- amorphous Si0.8Zr0.2O2: r2SCAN+rVV10 (remark: a learned potential made the glass; the cells have voids) vibrational entropy at 300 K 1.88 k_B per atom, zero-point energy 97.0 meV/atom
- Al9Ca2Pt3 [C2/c, No. 15]: DFT-r2SCAN energy above hull 0.0 meV/atom, cohesive energy 4.69 eV/atom, states at Fermi level 0.16 per eV per atom, unenhanced Sommerfeld coefficient 5.2 mJ/(mol K²), density 6.36 g/cm³, formation energy with spin-orbit coupling -0.864 eV/atom
- CuIr3Y4 [Im-3m, No. 229]: DFT-PBEsol mean linear thermal expansion coefficient at 300 K 9.425 10⁻⁶/K, mean Grüneisen parameter at 300 K 1.717, heat capacity at constant pressure at 300 K 198.64 J/(mol K), entropy at 298.15 K 324.48 J/(mol K)
- CsCuMn2I8 [P-3]: r2SCAN+U+rVV10 energy above hull 96 meV/atom, states at Fermi level 0.36 per eV per atom, unenhanced Sommerfeld coefficient 10.3 mJ/(mol K²), density 4.95 g/cm³, formation energy with spin-orbit coupling -0.683 eV/atom